Calculated properties

Compound	Space group	Method	Upper edge divided by lower edge of the lowest-frequency gap in the r2SCAN phonon spectrum (set to 1 without a gap)	r2SCAN ZPE [meV/atom]	Harmonic vibrational entropy at 298 K from r2SCAN [J/(mol K)]
orthorhombic ZrSnO4	Pca21, #29	r²SCAN, harmonic	1.01	69.0	107.4
orthorhombic MgHf3N	Cmcm, #63	r²SCAN, harmonic	1.06	41.3	151.5